With HSE12s, we obtain for Ta₂Nb₃W intermetallic (Cm) a conventional cell volume (Z = 2) of 210.6 Å³.

With vdW-DF-cx, we obtain for Sb₃S₄ (C2/m) a conventional cell volume of 330.3 Å³ and a number of atoms in the cell of 14.

Calculations on GaAl₆P₄As₃ (R3m) with PET-MAD-S 1.6 (machine-learned potential) yield a unit cell volume (hexagonal axes) of 903.3 Å³ and a number of formula units Z of 3.

With DFT (r2SCAN), we obtain for NbMo (Fd-3m) a unit cell volume of 266.2 Å³ and a number of formula units Z of 8.

With r2SCAN+rVV10, we obtain for HgAg₂SiTeSe₃ (Cm) a unit cell volume (Z = 2) of 422.4 Å³ and a volume per atom of 26.40 Å³.

Calculations on rock-salt GeS (Fm-3m) with r2SCAN+D4 yield a unit cell volume (Z = 4) of 154.9 Å³.

With DFT (PBEsol), we obtain for SnSi3C2Ge2 (Pmm2) a unit cell volume of 130.6 Å³ and a number of formula units Z of 1.

With DFT (r2SCAN), we obtain for NaCsH₂I₄ (I422) a unit cell volume of 601.8 Å³, a number of formula units Z of 2 and a volume per atom of 37.61 Å³.

With PET-OMAD-S (machine-learned potential), we obtain for chalcopyrite copper gallium diselenide (I-42d) a cell volume V (16 atoms) of 343.7 Å³ and a volume per atom of 21.48 Å³.

With r2SCAN+U, we obtain for CrTiO₄H (Pmc2₁) a unit-cell volume (Z = 2) of 135.5 Å³.

Calculations on LaIn (Cmcm) with hybrid DFT (HSE06) yield a unit-cell volume (Z = 4) of 266.7 Å³ and a volume per atom of 33.34 Å³.

Calculations on NiCu2Al (F-43m) with DFT-LDA yield a volume of the conventional unit cell of 179.6 Å³ and a number of formula units Z of 4.

Calculations on indium sulfide bromide (InSBr) (Pmn2₁) with r2SCAN+D4 yield a unit-cell volume of 177.2 Å³, a number of atoms in the cell of 6 and a volume per atom of 29.53 Å³.

Calculations on palmierite-type barium orthovanadate with DFT (PBEsol) yield a volume of the unit cell (hexagonal axes) of 602.8 Å³, a number of atoms in the cell of 39 and a volume per atom of 15.46 Å³.

With DFT (r2SCAN), we obtain for α-quartz silica a unit cell volume of 113.8 Å³ and a number of formula units Z of 3.

With SCAN, we obtain for β-MgAgSb (P4/nmm) a unit cell volume (6 atoms) of 131.3 Å³.

With DFT (r2SCAN), we obtain for LaNI (C2/m) a cell volume V (12 atoms) of 331.3 Å³.

Calculations on vanadium ditelluride (VTe₂) (Pa-3) with r2SCAN+rVV10 yield a unit cell volume of 307.9 Å³ and a number of atoms in the cell of 12.

Calculations on AuInGa₂ intermetallic (P4/mmm) with hybrid DFT (HSE06) yield a unit-cell volume (Z = 1) of 80.47 Å³.

With DFT (r2SCAN), we obtain for CaYFe₂O₅ (calcium yttrium iron oxide) (P4/mmm) a conventional cell volume of 107.4 Å³ and a number of formula units Z of 1.

Calculations on SbInSeTe₂ (R3m) with rev-vdW-DF2 yield a unit cell volume (hexagonal axes) of 451.4 Å³ and a number of formula units Z of 3.

With DFT (r2SCAN), we obtain for Cd₄SSe₂Te (Amm2) a volume of the unit cell (16 atoms) of 471.3 Å³ and a volume per atom of 29.46 Å³.

With r2SCAN+rVV10, we obtain for Rb₂InPuCl₆ (rubidium indium plutonium chloride) (P2₁/c) a volume of the unit cell (20 atoms) of 656.6 Å³.

With DFT-LDA, we obtain for MgIr₂Al₃ intermetallic (P4/mmm) a unit-cell volume (6 atoms) of 90.93 Å³ and a volume per atom of 15.16 Å³.